First-principles data

r2SCAN+rVV10 run on Cs2HgCl4 in Pnma finished: me* along b = 0.60 m_0, effective mass of electrons along the crystallographic a axis = 0.70 m_0, electron m* (∥ c) = 0.83 m_0
MEAM (force field) run on Fe3Al in Fm-3m finished: volume per atom = 11.9 Å³/atom